First-principles data

BaSrAl4S4Se4 (space group C222) by HSE06 hybrid DFT -> cell volume V 742.8 Å³, number of formula units Z 2, volume per atom 26.53 Å³
strontium osmium oxide (SrOs2O6) (space group P-31m) by HSE06 hybrid DFT -> cell volume V 126.1 Å³, number of atoms in the cell 9
BaRu2SiP (space group I4mm) by DFT (PBEsol) -> cell volume V (10 atoms) 192.8 Å³, volume per atom 19.28 Å³
Ca-Y-Zn compound Ca5YZn6 (space group Cmmm) by r2SCAN meta-GGA -> cell volume V (24 atoms) 575.5 Å³
molybdenum rhenium selenide (MoReSe4) (space group P-6m2) by PBE+D3(BJ) -> cell volume V 116.8 Å³, number of formula units Z 1
Sc-Zr-Cd compound Sc4ZrCd5 (space group P4/mmm) by MACE-MPA-0 (machine-learned potential) -> cell volume V 222.1 Å³, number of formula units Z 1
Sc7Cr8RhTe8O48 (space group P-1) by r²SCAN+U -> cell volume V (Z = 1) 799.9 Å³
B20 FeGe (space group P213) by vdW-DF2 -> cell volume V (Z = 4) 114.8 Å³, volume per atom 14.35 Å³